r2SCAN+rVV10 gives amorphous Ta–Ga–Pb–O (18.6 at.% Ta, 9.1 at.% Ga, 6.1 at.% Pb and 66.2 at.% O) (remark: a learned potential made the glass) a ρ of 7.305 g/cm³, a Young's modulus of 77.938 GPa, a mean number of nearest neighbours around a cation of 5.459, an average bond length d_avg of 2.072 Å and a ΔE_form of -2.589 eV per atom.
DFT-r2SCAN gives PdLa₈Ge₅ (I4̄, no. 82) a mass density of 6.40 g/cm³, an energy relative to the most stable decomposition products of 31 meV/atom, an E_coh per atom of 4.83 eV per atom and a total density of states (TDOS) at EF of 0.34 per eV per atom.
DFT-r2SCAN predicts that GaFeMnV (F4̄3m, no. 216) has a mass density of 7.22 g/cm³.
DFT-r2SCAN gives Cu₂Ba₃O₅ (P222₁, no. 17) a mass density of 5.70 g/cm³, an energy relative to the most stable decomposition products of 110 meV/atom and an E_coh per atom of 4.76 eV per atom.
DFT-r2SCAN gives VTa₂TiC₂ (P3m1, no. 156) a mass density of 10.42 g/cm³, an energy relative to the most stable decomposition products of 94 meV/atom, an E_coh per atom of 7.38 eV per atom and a total density of states (TDOS) at EF of 0.52 per eV per atom.
r2SCAN+rVV10 predicts that amorphous Sb60Te40 (remark: a learned potential made the glass) has a ρ of 6.004 g/cm³, a Young's modulus of 24.014 GPa, a mean coordination of 2.793, an average bond length d_avg of 2.904 Å and a ΔE_form of 0.050 eV per atom.
r2SCAN+rVV10 predicts that amorphous Si–Mg–Al–O (23.5 at.% Si, 10.1 at.% Mg, 3.7 at.% Al and 62.7 at.% O) (remark: a learned potential made the glass) has a ρ of 2.571 g/cm³, a Young's modulus of 83.137 GPa, a mean number of nearest neighbours around a cation of 4.209, an average bond length d_avg of 1.757 Å and a ΔE_form of -2.988 eV per atom.
DFT-PBEsol gives Zr2Mn2Zn6CuHg (R3m) (2 + 2 superlattice) a mass density of 8.824 g/cm³, a ⟨dNN⟩ of 2.601 Å, an a-axis lattice constant of 4.990 Å, a c-axis length of 49.67 Å, an average distance between Cu and its 6 nearest neighbours of 2.430 Å and an average distance between Hg and its 6 nearest neighbours of 2.615 Å.
DFT-r2SCAN gives In₂Pd₄La (I4/mmm, no. 139) a mass density of 9.78 g/cm³, an energy relative to the most stable decomposition products of 0 meV/atom, an E_coh per atom of 4.34 eV per atom and a total density of states (TDOS) at EF of 0.44 per eV per atom.
r2SCAN+U+rVV10 gives Co₂NiO₆ (Cmce, no. 64) (remark: elastically unstable) a mass density of 5.06 g/cm³.
r2SCAN+rVV10 gives amorphous As40Te34Se26 (remark: a learned potential made the glass) a ρ of 4.99 g/cm³.
DFT-r2SCAN gives Mn4ZnGa3 (Pmmm) a mass density of 7.24 g/cm³.
As measured, BaIrO3 (C2/c) has a density of 9.17 g/cm³ (6H, crystallographic density). DFT-r2SCAN gives BaIrO3 (C2/c) a mass density of 9.15 g/cm³.
DFT-r2SCAN predicts that CaZrSe3 (P21/m) has a mass density of 4.38 g/cm³ and an E_coh per atom of 4.90 eV per atom.
r2SCAN+rVV10 gives TaCo2As3 (Pmn21) a mass density of 9.97 g/cm³, an energy relative to the most stable decomposition products of 39 meV/atom, an E_coh per atom of 4.94 eV per atom and a total density of states (TDOS) at EF of 0.31 per eV per atom.
DFT-r2SCAN predicts that TaW4TiN6 (P-6m2) has a mass density of 14.15 g/cm³, a ⟨dNN⟩ of 2.177 Å, an a-axis lattice constant of 2.882 Å, a c-axis length of 17.10 Å and a mean distance d_avg of the 6 nearest atoms from the Ti site of 2.200 Å.